With r²SCAN, we obtain for Mg2SnO4 (C2/m) (+0.75% uniaxial strain along [100]) a maximum first-shell bond length around oxygen of 2.130 Å and an avg. transverse strain ε$_T$ of -0.182 %.